Simulation summary

At the r²SCAN+rVV10 with HSE06 band edges level, the tetragonal ZnSiAs2 (110)/tetragonal AlGaAs2 (100) [zincblende (110)] heterojunction (remark: not checked against measurements) shows a valence offset (film less substrate) of 0.14 eV and a conduction offset (film less substrate) of 0.08 eV.
According to r2SCAN, Ba3Zr2TiO9 (No. 164) (for T = 600 K) has a lattice thermal conductivity of 3.0 W/(m K), an isotopically pure lattice thermal conductivity of 3.0 W/(m K), a lattice thermal conductivity in 100 nm grains of 2.7 W/(m K), a lattice thermal diffusivity of 1.1 mm²/s, an isochoric heat capacity of 2.79 MJ/(m³ K) and a heat capacity weighted anharmonic linewidth percent of frequency of 7.0.
At the r²SCAN+rVV10 level, Tl4GeS4 (No. 9) shows a mean electron mass of 0.66 electron masses.
According to r2SCAN, Sc4PS3 (No. 65) (remark: metallic, and in good metals electrons carry most of the heat) has a bulk over shear modulus of 1.60, a longitudinal sound speed of 7.28 km/s, a transverse sound speed of 4.25 km/s, a mean sound speed of 4.71 km/s, a Debye temperature of 535 K and a minimum lattice thermal conductivity of 1.3 W/(m K).